Sn3PO4F3 [R3] / GGA-PBEsol / E_f: -2.05 eV atom⁻¹
CuBiPbTeSe2 [Pnma] / HSE / E_f: -0.35 eV atom⁻¹
Ti3Hf3C2N3 [P21/m] / r²SCAN / E_f: -1.50 eV atom⁻¹
ZnLu2O4 [Imm2] / r²SCAN / E_f: -3.19 eV atom⁻¹